Calculated properties

Zn2Ca3Ba [P4mm] was studied in HISS, where its volume of the unit cell equals 208.4 Å³ and its number of formula units Z equals 1. Within r²SCAN, ZrK2Rb2Po4 [Pnma] is found to have a unit-cell volume of 1747 Å³ and a number of atoms in the cell of 36. Within r²SCAN, AuMgBa [P4/nmm] is found to have a unit cell volume of 183.3 Å³, a number of formula units Z of 2 and a volume per atom of 30.55 Å³. Within r2SCAN+rVV10, Mn2Sr3O8 [R-3m] is found to have a conventional cell volume (hexagonal axes, Z = 3) of 526.4 Å³.